Simulation summary

Task: estimate the r²SCAN result for NbP4O12 in C2/c (300 K).
Answer: constant-volume heat capacity 1.95 MJ/(m³ K)